crystal  space group  system  method  result
CuMg5O6  C2/m  at 600 K  DFT-r2SCAN  lattice thermal conductivity along the a axis within a single 100 nm grain 4.7 W/(m·K); κL along b in a single 100 nm grain 5.2 W/(m·K); lattice thermal conductivity along the c axis within a single 100 nm grain 4.6 W/(m·K)
Ag₂CdSe₃SiTe  #8  vacancy on the selenium sublattice, Wyckoff site 2a, (x, y, z) = (0.85, 0, 0.7), atomic chemical potentials minimizing the defect formation energy  r2SCAN+rVV10 with HSE06 band edges  formation energy at the VBM for charge state +2 1.37 eV; formation energy at the VBM for charge state +1 1.91 eV; formation energy at the VBM for charge state 0 1.30 eV; formation energy at the VBM for charge state -1 2.32 eV; formation energy at the VBM for charge state -2 3.74 eV; formation energy at the VBM for charge state -3 5.46 eV